Computed values

double perovskite LiLa2NbO6, neutral O vacancy, at the O-rich extreme
functional: DFT (r2SCAN)
ΔEf: 6.5 eV